Computed values

| compound | space group | case | functional | remark | net magnetization [μB/atom] |
|---|---|---|---|---|---|
| Ni9S8 | C222 | - | r²SCAN | - | 0.00 |
| trigonal LaHfFe2 | P3m1 | - | r²SCAN | - | 0.97 |
| rhombohedral Fe4Pt | R-3m | - | r²SCAN | - | 2.43 |
| Ac2CuAlO6 | P4/mmm | - | r²SCAN | - | 0.00 |
| CdZnP4 | Pc | - | HSEsol | - | 0.00 |
| hexagonal Np(BF4)3 | P6_3/m | - | r²SCAN+U | - | 0.25 |
| orthorhombic Mn2SiSe4 | Cmmm | - | HISS | - | 0.00 |
| Be2TeSe | R3m | - | HSE06+D3 | - | 0.00 |
| tetragonal Ti2CoCu | I4/mmm | - | PBEsol | - | 0.12 |
| orthorhombic VPd4Au3 | Fmmm | - | r²SCAN | - | 0.00 |
| monoclinic PbFe2Cl8 | C2/m | - | r²SCAN+U+rVV10 | - | 0.00 |
| cubic Ba2UMoO6 | Fm-3m | - | r²SCAN+U | - | 0.00 |
| rhombohedral MnHfO3 | R-3 | - | r²SCANh | - | 0.00 |
| CoPt2 | I41/amd | spins alternating (110) planes | optPBE-vdW | - | 0.00 |
| trigonal WHfMoO6 | P312 | - | PBEsol+SOC | doubtful | 0.01 |
| rhombohedral Y3Co8Ni | R-3m | - | r²SCAN | - | 0.93 |
| Nb3S2 | I4/mmm | - | r²SCAN+rVV10 | - | 0.00 |
| orthorhombic MnSnO4 | Cmmm | - | r²SCAN+U | - | 0.00 |
| tetragonal MnPtZn2 | I4/mmm | - | r²SCAN | - | 0.00 |
| Fe4Ir4Mn4AlGa3 | P-43m | - | LDA | - | 0.69 |
| monoclinic BaLaMnTe4 | P2_1/m | - | r²SCAN+rVV10 | - | 0.00 |
| trigonal Fe2Ga2Ge | P-3m1 | - | AM05 | not the ground state | 0.49 |
| monoclinic Mg6Pt5H7 | C2/m | - | r²SCAN | - | 0.00 |
| monoclinic BiVO3F | P2_1/c | - | r²SCAN+U | - | 0.17 |